| crystal | symmetry | case | functional | result |
|---|---|---|---|---|
| In₃Ga₄P₄As₃ | R3m | - | GFN1-xTB (tight binding) | incompressibility 64 GPa |
| Fe3Ge | Pm-3n | - | r²SCAN | CIE 1976 lightness 83; colour parameter a* -1; CIE b* 0.00; chroma in the CIE L*a*b* colour space 1 |
| YAgPb2S4 | P2/m | - | r²SCAN | density 6.406 g cm⁻³; ⟨d_NN⟩ 2.823 Å; cell parameter a 6.966 Å; cell parameter along the b axis 4.065 Å; lattice constant c 7.168 Å; conventional unit-cell parameter β 109.2 deg |
| CuFeTeO6 | P42nm | - | r²SCAN | mean local plus induced spin moment per Cu atom 1.6 Bohr magnetons; mean local plus induced spin moment per Fe atom 4.6 Bohr magnetons |
| Ba₂HfO₄ | I4/mmm | substitutional N on the O site, growth environment most conducive to this defect, lattice site 4c (0, 0.5, 0) | r2SCAN with HSE06 band edges | defect formation energy at mid-gap 1.17 eV |
| NiAu2Zn3 | P4/mmm | - | BEEF-vdW | average DOS within approximately ±0.2 eV of the Fermi level 0.362 states/eV per atom |
| AgGaAt4 | I-4 | - | r2SCAN shifted to the HSE06 gap + spin-orbit coupling | theoretical blueshift of the absorption onset from the bandgap 0.06 eV; direct absorption edge (α = 10 μm⁻¹) 2.23 eV; direct-transition absorption coefficient α(589 nm) 7.0 per μm; maximum theoretical PV efficiency for a 0.5-micrometer-thick absorber (direct absorption only) 30.5 % |
| Ca5Ag3 | I4/mcm | - | r²SCAN | mean Bader basin volume V_Bader of Ca 18.1 Å3; mean Bader basin volume V_Bader of Ag 47.8 Å3 |